First-principles data

crystal & symmetry & system & functional & calculated band gap [eV] \\
\hline
Cr$_2$Hf$_2$C$_3$ & C2/m, No. 12 & (001) surface plane, 4.8 Å thick & HSE06 & 0.00 \\